{"compound": "KAgTeF6", "space_group": "P3", "method": "r²SCAN", "zz component of the K electric-field-gradient tensor in its principal axis system [×10²¹ V/m²]": -0.63, "asymmetry parameter of the electric field gradient at K": 0.00, "magnitude of the K quadrupole coupling constant [MHz]": 0.923, "highest pure quadrupole resonance frequency of potassium [MHz]": 0.461, "zz component of the Ag electric-field-gradient tensor in its principal axis system [×10²¹ V/m²]": 11.7, "asymmetry parameter of the electric field gradient at Ag": 0.00}
{"compound": "UGa2BaCl8", "space_group": "Pmmm", "method": "r2SCAN+rVV10", "zz component of the Ba electric-field-gradient tensor in its principal axis system [×10²¹ V/m²]": 4.55, "asymmetry parameter of the electric field gradient at Ba": 0.89, "magnitude of the Ba quadrupole coupling constant [MHz]": 25.9, "highest pure quadrupole resonance frequency of barium [MHz]": 14.6, "zz component of the Ga electric-field-gradient tensor in its principal axis system [×10²¹ V/m²]": 1.75, "asymmetry parameter of the electric field gradient at Ga": 0.68}
{"compound": "SnMnGeO6", "space_group": "P4_2nm", "method": "r2SCAN+U", "zz component of the Ge electric-field-gradient tensor in its principal axis system [×10²¹ V/m²]": -2.59, "asymmetry parameter of the electric field gradient at Ge": 0.28, "magnitude of the Ge quadrupole coupling constant [MHz]": 12.3, "highest pure quadrupole resonance frequency of germanium [MHz]": 2.03}
{"compound": "TaHfN", "space_group": "P4/nmm", "method": "r²SCAN", "zz component of the Hf electric-field-gradient tensor in its principal axis system [×10²¹ V/m²]": -23.8, "asymmetry parameter of the electric field gradient at Hf": 0.00, "magnitude of the Hf quadrupole coupling constant [MHz]": 1938, "highest pure quadrupole resonance frequency of hafnium [MHz]": 415, "zz component of the N electric-field-gradient tensor in its principal axis system [×10²¹ V/m²]": -2.03, "asymmetry parameter of the electric field gradient at N": 0.00}